compound, space group, system, method, remark, result
CaP₄, P2₁/c, -, GLLB-SC, -, orientationally averaged effective hole mass (harmonic average) 0.690 m0
PbZn₂O₃, Immm, -, MGGAC, -, orientationally averaged effective hole mass (harmonic average) 0.789 m0
ZrTiSe₃S₃, Pm, -, SCAN+rVV10, -, orientationally averaged effective hole mass (harmonic average) 0.527 m0
Mg₂SiGeSb₄, I-4, -, AM05, -, orientationally averaged effective hole mass (harmonic average) 0.120 m0; GH 19.00 GPa; E_Hill 49.79 GPa; highest phonon frequency at q = 0 for the cell used in the calculation 329.0 cm-1; energy relative to the composition-weighted average of MgGeSb₂ and MgSiSb₂ in their I-42d forms -0.456 meV atom⁻¹; Poisson's ratio (Voigt–Reuss–Hill average) 0.310
hafnium oxide (HfO₂), Pbcn, -1.5% strain applied along the [001] axis, DFT-r2SCAN, -, orientationally averaged effective hole mass (harmonic average) 2.587 m0; strain-induced change in total energy 2.092 meV atom⁻¹; uniaxial stress (tension positive) -3.503 GPa
LaSb2O4Cl, P4/mmm, -, DFT-r2SCAN, -, orientationally averaged effective hole mass (harmonic average) 0.815 m0; GH 30.26 GPa; E_Hill 80.33 GPa; stiffness matrix element C11 175.6 GPa; stiffness matrix element C12 83.01 GPa
Na₂CaMgAs₂, P-4m2, -, DFT-PBEsol, doubtful, orientationally averaged effective hole mass (harmonic average) 2.104 m0
CdZn₅Se₄Te₂, P31m, +1.6% isotropic strain within the (0001) plane, GLLB-SC, -, orientationally averaged effective hole mass (harmonic average) 0.253 m0
K₂Al₂S₃Te, C2, -, DFT-HSE06, doubtful, orientationally averaged effective hole mass (harmonic average) 2.717 m0
LaAg₅F₈, I-4m2, -, DFT-PBEsol, doubtful, orientationally averaged effective hole mass (harmonic average) 5.735 m0
MoCl6, P-31m, at 2 GPa, mBJ, -, orientationally averaged effective hole mass (harmonic average) 2.042 m0
MgCdZn₄Te₆, Pmm2, -, DFT-PBEsol, -, orientationally averaged effective hole mass (harmonic average) 0.222 m0; GH 19.01 GPa; E_Hill 50.11 GPa; Poisson's ratio (Voigt–Reuss–Hill average) 0.318; longitudinal wave velocity of the polycrystalline aggregate 3.630 km/s
Ga7P6As, R3m, -, DFT-PBEsol, -, orientationally averaged effective hole mass (harmonic average) 0.226 m0; GH 51.54 GPa; E_Hill 128.0 GPa; stiffness matrix element C11 160.0 GPa; stiffness matrix element C12 48.58 GPa
RbMg₄SbBi₂, P4/mmm, -, DFT (LDA), -, orientationally averaged effective hole mass (harmonic average) 0.367 m0; GH 13.14 GPa; E_Hill 33.77 GPa; stiffness matrix element C11 62.89 GPa; stiffness matrix element C12 10.83 GPa
C₅₁H₃₃Cl₃O₄S₄, P1, -, DFT (LDA), -, orientationally averaged effective hole mass (harmonic average) 4.327 m0
MgZn₅S₃Se₃, P3m1, -, PBEsol+U, -, orientationally averaged effective hole mass (harmonic average) 0.395 m0